Simulation summary

## LaTa2VO9 (Pna2_1, #33)
r2SCAN results
volume of the unit cell (Z = 4): 605.8 Å³

## Cd2InVAs4 (I-4, #82)
HSE03 results
volume of the unit cell: 423.0 Å³
number of atoms in the cell: 16
volume per atom: 26.43 Å³

## In2NBi (P4/nmm, #129)
MACE-MPA-0 (machine-learned potential) results
volume of the unit cell: 180.4 Å³
number of formula units Z: 2
volume per atom: 22.55 Å³

## BiPb2NbO6 (P4/mmm, #123)
r2SCAN results
volume of the unit cell: 152.1 Å³
number of atoms in the cell: 10

## Ca4GeAs (P4/mmm)
LDA results
volume of the unit cell: 162.8 Å³
number of formula units Z: 1

## Li3Ni4Cu (Pmna, #53)
r2SCAN results
volume of the unit cell (16 atoms): 173.8 Å³

## InGaAlN3 (P3m1, #156)
r2SCAN results
volume of the unit cell: 74.53 Å³
number of atoms in the cell: 6

## La4Zn3Ga (R-3m, #166)
r2SCAN+SOC results
volume of the unit cell (hexagonal axes): 636.9 Å³
number of atoms in the cell: 24
volume per atom: 26.54 Å³

## Mg2Nb (P4/nmm, #129)
r2SCAN results
volume of the unit cell: 125.7 Å³
number of formula units Z: 2

## ZnBeSc(PO4)F4 (I-4m2)
r2SCAN results
volume of the unit cell (Z = 2): 245.5 Å³

## Ba2Pd2Ag (Immm, #71)
r2SCAN results
volume of the unit cell: 268.5 Å³
number of formula units Z: 2

## MnP-type CrP
MACE-MPA-0 (machine-learned potential) results
volume of the unit cell (8 atoms): 97.77 Å³

## half-Heusler YPtBi
PBE results
volume of the unit cell (Z = 4): 306.8 Å³

## Zr4BN (Imma, #74)
PBEsol results
volume of the unit cell: 410.2 Å³
number of formula units Z: 4
volume per atom: 17.09 Å³

## LiMg2MnTe4 (I-42m, #121)
PBE results
volume of the unit cell: 520.6 Å³
number of formula units Z: 2
volume per atom: 32.54 Å³

## roquesite (CuInS2)
PBEsol results
volume of the unit cell (Z = 4): 333.0 Å³